Computed values

formula, space group, theory, result
Ga10ZnLa2, I4/mmm, r²SCAN, states at the Fermi level per eV per atom of its element (La 5d) 0.33; states at the Fermi level per eV per atom of its element (La 4f) 0.14; states at the Fermi level per eV per atom of its element (Zn 3d) 0.011; states at the Fermi level per eV per atom of its element (Ga 4s) 0.059; states at the Fermi level per eV per atom of its element (Ga 4p) 0.16
GaPd, P213, r²SCAN, states at the Fermi level per eV per atom of its element (Pd 4d) 0.18; states at the Fermi level per eV per atom of its element (Ga 4s) 0.072; states at the Fermi level per eV per atom of its element (Ga 4p) 0.24
VTiGeC, P-6m2, r²SCAN, states at the Fermi level per eV per atom of its element (Ti 3d) 0.69; states at the Fermi level per eV per atom of its element (V 3d) 0.91; states at the Fermi level per eV per atom of its element (Ge 4s) 0.020; states at the Fermi level per eV per atom of its element (Ge 4p) 0.22; states at the Fermi level per eV per atom of its element (C 2p) 0.065
Sr5Ga9, Cmcm, r²SCAN, states at the Fermi level per eV per atom of its element (Sr 4d) 0.20; states at the Fermi level per eV per atom of its element (Ga 4s) 0.022; states at the Fermi level per eV per atom of its element (Ga 4p) 0.20
AlAu4Ba2Si3, P-4m2, r²SCAN, states at the Fermi level per eV per atom of its element (Ba 5d) 0.46; states at the Fermi level per eV per atom of its element (Au 5d) 0.11; states at the Fermi level per eV per atom of its element (Al 3p) 0.46; states at the Fermi level per eV per atom of its element (Si 3p) 0.47
SrRhGe3, I4mm, r²SCAN, states at the Fermi level per eV per atom of its element (Sr 4d) 0.22; states at the Fermi level per eV per atom of its element (Rh 4d) 0.39; states at the Fermi level per eV per atom of its element (Ge 4s) 0.045; states at the Fermi level per eV per atom of its element (Ge 4p) 0.27
GaRhCoV, F-43m, r²SCAN, states at the Fermi level per eV per atom of its element (V 3d) 0.35; states at the Fermi level per eV per atom of its element (Co 3d) 0.11; states at the Fermi level per eV per atom of its element (Rh 4d) 0.031; states at the Fermi level per eV per atom of its element (Ga 4s) 0.001; states at the Fermi level per eV per atom of its element (Ga 4p) 0.026
Ru5WHf2B2, P4/mbm, r²SCAN, states at the Fermi level per eV per atom of its element (Hf 5d) 0.20; states at the Fermi level per eV per atom of its element (W 5d) 0.35; states at the Fermi level per eV per atom of its element (Ru 4d) 0.14; states at the Fermi level per eV per atom of its element (B 2p) 0.035
In2AuAg3, Cmmm, r²SCAN, states at the Fermi level per eV per atom of its element (Ag 4d) 0.052; states at the Fermi level per eV per atom of its element (Au 5d) 0.075; states at the Fermi level per eV per atom of its element (In 5s) 0.13; states at the Fermi level per eV per atom of its element (In 5p) 0.43
Fe4Zr3Ge4, Immm, r²SCAN, states at the Fermi level per eV per atom of its element (Zr 4d) 0.56; states at the Fermi level per eV per atom of its element (Fe 3d) 0.73; states at the Fermi level per eV per atom of its element (Ge 4s) 0.009; states at the Fermi level per eV per atom of its element (Ge 4p) 0.12
In3Cu2PdSc3, P-62m, r²SCAN, states at the Fermi level per eV per atom of its element (Sc 3d) 0.82; states at the Fermi level per eV per atom of its element (Pd 4d) 0.13; states at the Fermi level per eV per atom of its element (Cu 3d) 0.081; states at the Fermi level per eV per atom of its element (In 5s) 0.023; states at the Fermi level per eV per atom of its element (In 5p) 0.32
Ti2Sc2Ge2C, I4/mmm, r²SCAN, states at the Fermi level per eV per atom of its element (Sc 3d) 0.65; states at the Fermi level per eV per atom of its element (Ti 3d) 0.94; states at the Fermi level per eV per atom of its element (Ge 4s) 0.006; states at the Fermi level per eV per atom of its element (Ge 4p) 0.096; states at the Fermi level per eV per atom of its element (C 2p) 0.063
LaGa2Bi, P4/mmm, r2SCAN+rVV10, states at the Fermi level per eV per atom of its element (La 5d) 0.30; states at the Fermi level per eV per atom of its element (La 4f) 0.098; states at the Fermi level per eV per atom of its element (Ga 4s) 0.048; states at the Fermi level per eV per atom of its element (Ga 4p) 0.23; states at the Fermi level per eV per atom of its element (Bi 6s) 0.026; states at the Fermi level per eV per atom of its element (Bi 6p) 0.20
FeDyC2, Amm2, r²SCAN, states at the Fermi level per eV per atom of its element (Dy 5d) 0.12; states at the Fermi level per eV per atom of its element (Fe 3d) 0.33; states at the Fermi level per eV per atom of its element (C 2p) 0.046
AuCaBaSi3, Fmmm, r²SCAN, states at the Fermi level per eV per atom of its element (Ba 5d) 0.18; states at the Fermi level per eV per atom of its element (Ca 3d) 0.15; states at the Fermi level per eV per atom of its element (Au 5d) 0.031; states at the Fermi level per eV per atom of its element (Si 3p) 0.13
La4AsTe2S, P2/m, r2SCAN+rVV10, states at the Fermi level per eV per atom of its element (La 5d) 0.66; states at the Fermi level per eV per atom of its element (La 4f) 0.12; states at the Fermi level per eV per atom of its element (As 4s) 0.003; states at the Fermi level per eV per atom of its element (As 4p) 0.061; states at the Fermi level per eV per atom of its element (Te 5s) 0.002; states at the Fermi level per eV per atom of its element (Te 5p) 0.070
PtRhLa2, P21/m, r²SCAN, states at the Fermi level per eV per atom of its element (La 5d) 0.64; states at the Fermi level per eV per atom of its element (La 4f) 0.061; states at the Fermi level per eV per atom of its element (Rh 4d) 0.16; states at the Fermi level per eV per atom of its element (Pt 5d) 0.092
SnPtPd3, Pnma, r²SCAN, states at the Fermi level per eV per atom of its element (Pd 4d) 0.30; states at the Fermi level per eV per atom of its element (Pt 5d) 0.55; states at the Fermi level per eV per atom of its element (Sn 5s) 0.081; states at the Fermi level per eV per atom of its element (Sn 5p) 0.20
Sn8Au2Pt, C2/m, r²SCAN, states at the Fermi level per eV per atom of its element (Pt 5d) 0.15; states at the Fermi level per eV per atom of its element (Au 5d) 0.060; states at the Fermi level per eV per atom of its element (Sn 5s) 0.059; states at the Fermi level per eV per atom of its element (Sn 5p) 0.42
Zn2Pd5P, Pbam, r²SCAN, states at the Fermi level per eV per atom of its element (Pd 4d) 0.24; states at the Fermi level per eV per atom of its element (Zn 3d) 0.003; states at the Fermi level per eV per atom of its element (P 3p) 0.41
Zn2AgCa2, C2/c, r²SCAN, states at the Fermi level per eV per atom of its element (Ca 3d) 0.75; states at the Fermi level per eV per atom of its element (Ag 4d) 0.038; states at the Fermi level per eV per atom of its element (Zn 3d) 0.007
NiLaCa2, Cmcm, r²SCAN, states at the Fermi level per eV per atom of its element (Ca 3d) 0.54; states at the Fermi level per eV per atom of its element (La 5d) 1.60; states at the Fermi level per eV per atom of its element (La 4f) 0.086; states at the Fermi level per eV per atom of its element (Ni 3d) 0.24
In3AuPd5, P63/mcm, r²SCAN, states at the Fermi level per eV per atom of its element (Pd 4d) 0.22; states at the Fermi level per eV per atom of its element (Au 5d) 0.11; states at the Fermi level per eV per atom of its element (In 5s) 0.058; states at the Fermi level per eV per atom of its element (In 5p) 0.41
Re3Gd2Si5, P4/mnc, r²SCAN, states at the Fermi level per eV per atom of its element (Gd 5d) 0.37; states at the Fermi level per eV per atom of its element (Gd 4f) 0.035; states at the Fermi level per eV per atom of its element (Re 5d) 0.65; states at the Fermi level per eV per atom of its element (Si 3p) 0.13
Ag2CuS2, Immm, r²SCAN, states at the Fermi level per eV per atom of its element (Ag 4d) 0.057; states at the Fermi level per eV per atom of its element (Cu 3d) 0.50; states at the Fermi level per eV per atom of its element (S 3p) 0.43
Cu3MgY2, P-3m1, r²SCAN, states at the Fermi level per eV per atom of its element (Y 4d) 1.08; states at the Fermi level per eV per atom of its element (Cu 3d) 0.10
Ga4Au3AgY2, P-4m2, r²SCAN, states at the Fermi level per eV per atom of its element (Y 4d) 0.83; states at the Fermi level per eV per atom of its element (Ag 4d) 0.091; states at the Fermi level per eV per atom of its element (Au 5d) 0.11; states at the Fermi level per eV per atom of its element (Ga 4s) 0.045; states at the Fermi level per eV per atom of its element (Ga 4p) 0.42
Ti2PdP2, P63/mmc, r²SCAN, states at the Fermi level per eV per atom of its element (Ti 3d) 0.64; states at the Fermi level per eV per atom of its element (Pd 4d) 0.085; states at the Fermi level per eV per atom of its element (P 3p) 0.036
ε-titanium hydride, I4/mmm, r²SCAN, states at the Fermi level per eV per atom of its element (Ti 3d) 0.84; states at the Fermi level per eV per atom of its element (H 1s) 0.001
Fe2MnTi, P4/mmm, r²SCAN, states at the Fermi level per eV per atom of its element (Ti 3d) 0.46; states at the Fermi level per eV per atom of its element (Mn 3d) 0.69; states at the Fermi level per eV per atom of its element (Fe 3d) 1.05
AlB, R3m, r²SCAN, states at the Fermi level per eV per atom of its element (Al 3p) 0.16; states at the Fermi level per eV per atom of its element (B 2p) 0.094
Hf7S12, P-1, r²SCAN, states at the Fermi level per eV per atom of its element (Hf 5d) 0.60; states at the Fermi level per eV per atom of its element (S 3p) 0.089